## Bi3O4F in P2/c
r2SCAN shifted to the HSE06 gap results
refractive index at 589 nm (along b): 2.17
refractive index at 589 nm (at 38° from a): 2.20
refractive index at 589 nm (at 30° from c): 2.25

## tetragonal CuNi6Ti in P4/mmm
r2SCAN + spin-orbit coupling results
orbital moments (spins along c, Ti): -0.004 μB
orbital moments (spins along c, Cu): 0.005 μB
orbital moments (spins along a, Ti): -0.004 μB
orbital moments (spins along a, Cu): 0.003 μB

## monoclinic OsTlOBr4 in C2/m
r2SCAN+rVV10 results
nearest neighbours (Os–O): 1.85 Å
nearest neighbours (Os–Br): 2.50 Å
nearest neighbours (Tl–Br): 3.20 Å

## trigonal Cu2PdSc3 in P-3m1
r²SCAN results
states at the Fermi level: 0.64 per eV per atom